crystal  symmetry  theory  remark  result
La3ZnGa2  P-3m1  DFT (r2SCAN)  -  wavelength of the dip in R(λ) 650 nm; reflectivity at the dip 58 %
CaCr₂Se₄  P2/m  r2SCAN shifted to the HSE06 gap  -  calculated absorption edge offset above Eg 0.69 eV; direct-transition absorption onset at α = 10 × 10⁴ cm⁻¹ 1.90 eV; α_direct at λ = 589 nm 10 per μm; ideal solar conversion efficiency of a 0.5 micron thick PV cell without phonon-assisted absorption 14.5 %
SrSbO₂Cl  Cmcm  DFT (LDA)  doubtful: it includes the strain energy of another functional's geometry  heat of formation -2.42 eV/atom
monolayer SnS supported on Cu₃Au(111)  -  r2SCAN+rVV10  -  unrelaxed W_sep 0.927 J/m²; interlayer distance 2.583 Å; work function Φ of the contact 5.088 eV; change in E_vac after adding the 2D layer -0.863 eV